First-principles data

According to r2SCAN with spin-orbit coupling, chalcopyrite CuSe2Tl has a momentum-space distance between the Weyl points closest to the Fermi energy, calculated with r2SCAN of 0.00 Å⁻¹.